| Formula | Space group | Functional | Remark | Result |
|---|---|---|---|---|
| BiNiO₂F₂ | C2/c | r2SCAN | another spin order may be lower | net moment per formula unit 3.0 μB |
| BaPdMnGa | Cm | LDA | another spin order may be lower | total magnetic moment 3.35 μB per formula unit |
| Ti₂Os₂Ir₂ZnSi | R-3m | r2SCAN | - | net moment per formula unit 0.00 μB |
| Nd₂Cu₂Cd | Immm | r2SCAN | another spin order may be lower | net magnetic moment 7.27 μB/formula unit |
| KAgF₃ | I4/mcm | r2SCAN | - | net magnetic moment 0.00 μB/formula unit |
| V2OS3 | Cc | r²SCAN+rVV10 | the magnetic order is undecided | magnetic moment 1.48 μB per formula unit |
| BaCaAl4Si4O16 | P-1 | r2SCAN | - | net moment 0.00 μB/formula unit |
| LiBi₂MnO₆ | R3 | r²SCAN+U | - | net magnetic moment 0.00 μB/formula unit |